Formula & Space group & Theory & net magnetization [μ_B/atom] \\
\hline
ScSiTe3 & R-3 & r²SCAN+rVV10 & 0.0 \\
CuAu2F8 & #14 & DFT (r2SCAN) & 0.1 \\
La3Rh4Sn4 & #217 & DFT (r2SCAN) & 0.1 \\
InAl3N4 & #8 & r²SCANh & 0.0 \\